Computed values

* trigonal SrMg₅Bi₄ (#164): r²SCAN+SOC (remark: The undoped crystal's own electrons and holes change the coefficient by 10 μV/K or more up to 10¹⁹ per cm³ at 300 K, up to 10²⁰ at 600 K and up to 10²⁰ at 900 K, and the second set's often at heavier doping and lower temperature too. Those values, of which some even have their sign reversed, hang on the gap, and on giving electrons and holes the same relaxation time. r2SCAN usually makes a gap too narrow. HSE06 gives these bands no gap) intrinsic Seebeck coefficient at 300 K -71 μV K⁻¹, intrinsic Seebeck coefficient at 600 K -88 μV K⁻¹, intrinsic Seebeck coefficient at 900 K -82 μV K⁻¹
* tetragonal AgIn₅Se₄S₄ (#111): HSE06+SOC intrinsic Seebeck coefficient at 900 K -439 μV K⁻¹
* monoclinic Ba₂SiTe₄ (#11): HSE06+SOC intrinsic Seebeck coefficient at 900 K 154 μV K⁻¹
* orthorhombic KCuZrS₃ (#63): r²SCAN+SOC (remark: The undoped crystal's own electrons and holes change the coefficient by 10 μV/K or more up to 10¹⁹ per cm³ at 900 K, and the second set's often at heavier doping and lower temperature too. Those values hang on the gap, and on giving electrons and holes the same relaxation time. r2SCAN usually makes a gap too narrow. HSE06 gives these bands a gap of 1.49 eV) undoped thermopower at 600 K with ∇T along a -88 μV K⁻¹, undoped thermopower at 900 K with ∇T along a -99 μV K⁻¹, intrinsic Seebeck coefficient along the b axis at 600 K -153 μV K⁻¹, undoped thermopower at 600 K with ∇T along c 718 μV K⁻¹, undoped thermopower at 900 K with ∇T along c 523 μV K⁻¹